* CdZrMg (P4/nmm, No. 129): rSCAN cell volume (6 atoms) 129.6 Å³
* Ti3BC3 (P4/mmm): PET-OMAD-S (machine-learned potential) conventional cell volume (7 atoms) 67.83 Å³